{"formula": "Mg3PdAg2", "sg": "P4/mmm", "xc": "r²SCAN", "shear elastic modulus [GPa]": 33.8, "elastic modulus (E) [GPa]": 88.6, "ν": 0.31, "theoretical density [g/cm^3]": 6.33, "bulk modulus of elasticity [GPa]": 78.8, "elastic anisotropy (universal index)": 2.0}
{"formula": "MgRu2Zn", "sg": "P4mm", "xc": "r²SCAN", "reflection dip wavelength λ_dip [nm]": 440, "reflectance at the dip minimum [%]": 60}
{"formula": "Ni6Zn2B", "sg": "Fm-3m", "xc": "r²SCAN", "real part of the dielectric constant at a wavelength of 633 nm": -10, "imaginary part of the dielectric function at 633 nm": 18}
{"formula": "BaYb6Si7O24", "sg": "P21/m", "xc": "r²SCAN", "⟨V_Bader⟩(Ba) [Å^3]": 25.1, "⟨V_Bader⟩(Yb) [Å^3]": 12.6, "⟨V_Bader⟩(Si) [Å^3]": 2.8, "⟨V_Bader⟩(O) [Å^3]": 15.5}
{"formula": "Mn2PdCuN", "sg": "P4/mmm", "xc": "r²SCAN", "ρλ figure of merit along the worst transport axis [×10⁻¹⁶ Ω m²]": 34.6}
{"formula": "Zr3NiPdAuAl3", "sg": "P-6", "xc": "r²SCAN", "mean Bader charge on zirconium atoms [e]": 1.61, "mean Bader charge on nickel atoms [e]": -2.98, "mean Bader charge on palladium atoms [e]": -2.58, "mean Bader charge on gold atoms [e]": -2.74, "mean Bader charge on aluminum atoms [e]": 1.16}
{"formula": "BaCdPF", "sg": "P4/nmm", "case": "conduction-band electrons", "xc": "HSE06 with spin–orbit coupling", "Seebeck coefficient (1e+18 cm⁻³ doping, 900 K) [uV/K]": -521, "Seebeck coefficient (1e+19 cm⁻³ doping, 900 K) [uV/K]": -325, "Seebeck coefficient (1e+20 cm⁻³ doping, 900 K) [uV/K]": -150}
{"formula": "Fe6OF11", "sg": "Amm2", "xc": "r2SCAN+U", "pressure derivative of the band gap [meV/GPa]": -8.4, "computed band-gap deformation potential dE_g/d ln V [eV]": 0.96, "d ln M/d ln V": 0.08, "bulk modulus of elasticity [GPa]": 114}